Calculated properties

Task: estimate the HSE06 with spin–orbit coupling result for MgCd3Te4 [Amm2].
Answer: intrinsic Seebeck coefficient along the a axis at 900 K -574 μV/K, intrinsic b-axis thermopower at 900 K -614 μV/K and intrinsic Seebeck coefficient along the c axis at 900 K -591 μV/K

Q: What does r2SCAN with spin–orbit coupling give for Ge1 Se2 Zn1 [P3m1]?
A: The S_undoped(600 K) is -388 μV/K and the S_undoped(900 K) is -266 μV/K.